LaPS$_{4}$ (space group I$\bar{4}$) by RPBE => conduction-band effective mass 0.47 m0
Al$_{2}$InN$_{3}$ (space group I$\bar{4}$m2), -4.5% equibiaxial strain in (001), other strain components zero by GLLB-SC => conduction-band effective mass 0.29 m0
zinc-blende InP (space group F$\bar{4}$3m), uniaxial ε_[111] = +2.4%, ε$_{⊥}$ = 0 by PBE+D3(BJ) => conduction-band effective mass 0.04 m0 [measured: unstrained InP (cubic, F-43m): electron mass = 0.08 m_e]
cubic Li$_{2}$S by LDA+SOC => conduction-band effective mass 0.38 m0
CdInLiS$_{2}$ (space group P3m1) by r2SCAN meta-GGA => conduction-band effective mass 0.21 m0
alpha-rhombohedral B, (0001) biaxial strain, ε = -1% by optB86b-vdW (remark: doubtful) => conduction-band effective mass 1.01 m0 [measured: unstrained B (β-rhombohedral, R-3m): electron mass = 4.5 m_e]
BN$_{2}$Sc (space group P3m1) by vdW-DF (remark: doubtful) => conduction-band effective mass 0.96 m0
ordered AlSb$_{0.25}$As$_{0.75}$ (space group I$\bar{4}$2m) by DFT (PBEsol) => conduction-band effective mass 0.18 m0
ordered Ge$_{0.5}$Si$_{0.5}$C (space group P$\bar{6}$m2), uniaxial ε_[1$\bar{1}$00] = -3%, ε$_{⊥}$ = 0 by r2SCAN+D3(BJ) => conduction-band effective mass 0.47 m0
W4S5Te3 (space group Cm), -2.4% biaxial strain in the (100) plane by PBE+D3(BJ) => conduction-band effective mass 0.45 m0
ordered Si$_{0.5}$Ge$_{0.5}$O$_{2}$ (space group Cmmm) by MS2 => conduction-band effective mass 0.33 m0
HfS$_{3}$Zn (space group Cmc2$_{1}$) by r2SCAN+rVV10 => conduction-band effective mass 0.84 m0
ordered Sc$_{0.5}$Al$_{0.5}$N (space group R$\bar{3}$m) by DFT (PBEsol) => conduction-band effective mass 0.35 m0
ordered Na$_{0.75}$Li$_{0.25}$H (space group Pm$\bar{3}$m) by DFT-LDA => conduction-band effective mass 0.63 m0
BN (space group F$\bar{4}$3m) by DFT-LDA => conduction-band effective mass 0.38 m0
AlAsGa$_{2}$P$_{2}$ (space group Cm) by vdW-DF => conduction-band effective mass 0.09 m0
CsO$_{8}$P$_{2}$Sb (space group P$\bar{3}$), ε_[0001] = +0.8%, uniaxial by DFT (PBEsol) => conduction-band effective mass 1.04 m0
O3-NaCoO2 (space group R-3m) by r2SCAN meta-GGA => conduction-band effective mass 1.19 m0
CaHfO$_{6}$PbTi (space group Pm) by r2SCAN meta-GGA (remark: doubtful) => conduction-band effective mass 1.11 m0
I$_{2}$SeTeTh (space group C2/m) by r2SCAN meta-GGA => conduction-band effective mass 0.81 m0
AlIn$_{2}$N$_{3}$ (space group P$\bar{3}$m1), ε_[0001] = -1.2%, uniaxial by GLLB-SC => conduction-band effective mass 0.17 m0
B2PN (space group Cm) by r2SCAN+rVV10 (remark: doubtful) => conduction-band effective mass 0.42 m0
antifluorite Rb$_{2}$S (space group Fm$\bar{3}$m), uniaxial ε_[001] = +2.25%, ε$_{⊥}$ = 0 by DFT (PBE) => conduction-band effective mass 0.34 m0
BaMg$_{2}$P$_{2}$ (space group P$\bar{3}$m1) by DFT (PBE) => conduction-band effective mass 0.39 m0
Ba2AsCl (space group R-3m) by WC => conduction-band effective mass 0.43 m0
cubic BiK$_{3}$ (space group Fm$\bar{3}$m), constrained to the K$_{3}$Sb lattice by WC => conduction-band effective mass 0.07 m0
CO$_{2}$-V by rev-vdW-DF2 (remark: doubtful) => conduction-band effective mass 1.33 m0
ordered Sc$_{0.5}$In$_{0.5}$N (space group P3m1) by WC => conduction-band effective mass 0.20 m0
ZnIn2S4 (space group P63mc) by r2SCAN meta-GGA => conduction-band effective mass 0.20 m0
HgAsO3 (space group P-31m) by r2SCAN+D4 => conduction-band effective mass 0.23 m0
In$_{2}$MgTe$_{4}$ (space group I$\bar{4}$2m) by r2SCAN+rVV10 => conduction-band effective mass 0.16 m0
HgS$_{3}$Zn$_{2}$ (space group I$\bar{4}$m2) by GLLB-SC => conduction-band effective mass 0.16 m0